Within r²SCAN, tetragonal Y3ScMg12 in No. 123 is found to have an energy above hull of 25 meV/atom, a cohesive energy of 2.37 eV/atom, a states at Fermi level of 0.82 per eV per atom, an unenhanced Sommerfeld coefficient of 30.9 mJ/(mol K²) and a density of 2.53 g/cm³.
Mn4VFeSi2N2 in I422 was studied in PBEsol+DMFT, where its electronic heat capacity coefficient γ equals 61.73 mJ/(mol K²).
chalcopyrite ZnSiAs2 in I-42d was studied in r²SCAN, quasi-harmonic to first order, at constant pressure, with the electrons' part, if any, where its heat capacity at constant pressure at 300 K by r2SCAN equals 90.4 J/(mol K).
hexagonal Zr5ZnSn3 in No. 193 was studied in r²SCAN, quasi-harmonic to first order, at constant pressure, with the electrons' part, if any, where its heat capacity at constant pressure at 300 K by r2SCAN equals 221.4 J/(mol K).
Ir4CoAl5 in P4/mmm (+1.2% biaxial strain in the (001) plane) was studied in PBEsol+DMFT, where its electronic heat capacity coefficient γ equals 7.81 mJ/(mol K²).
Within r²SCAN+rVV10, triclinic As2Te3O11 in No. 2 is found to have a vibrational entropy (50 K) of 32 J/(mol K), a vibrational entropy (100 K) of 96 J/(mol K), a vibrational entropy (200 K) of 224 J/(mol K), a vibrational entropy (298 K) of 331 J/(mol K), a vibrational entropy (600 K) of 565 J/(mol K) and a vibrational entropy (1000 K) of 757 J/(mol K).
Zr2Ga3 in Fdd2 was studied in r²SCAN, where its energy above hull equals 0.0 meV/atom, its cohesive energy equals 4.67 eV/atom, its states at Fermi level equals 0.46 per eV per atom, its unenhanced Sommerfeld coefficient equals 5.40 mJ/(mol K²) and its density equals 7.25 g/cm³.
Within r²SCAN, tetragonal Y5Co2Rh in No. 140 is found to have an energy above hull of 51 meV/atom, a cohesive energy of 4.70 eV/atom, a states at Fermi level of 0.81 per eV per atom, an unenhanced Sommerfeld coefficient of 15.28 mJ/(mol K²) and a density of 6.00 g/cm³.